Calculated properties

Compound; Symmetry; Functional; Remark; Net magnetic moment [μB/formula unit]
TiBiSc2O6; R32; AM05+U; another spin order may be lower; 0.78